First-principles data

Task: estimate the r²SCAN + spin-orbit coupling result for holes in rutile tin dioxide.
Answer: maximum PF/τ at 300 K 4.8 ×10¹⁰ W/(m K² s), maximum PF/τ at 600 K 13 ×10¹⁰ W/(m K² s) and maximum PF/τ at 900 K 26 ×10¹⁰ W/(m K² s)

Task: estimate the HSE06 + spin-orbit coupling result for holes in gallium(III) sulfide (I41md, no. 109).
Answer: maximum PF/τ at 300 K 13 ×10¹⁰ W/(m K² s), maximum PF/τ at 600 K 33 ×10¹⁰ W/(m K² s) and maximum PF/τ at 900 K 44 ×10¹⁰ W/(m K² s)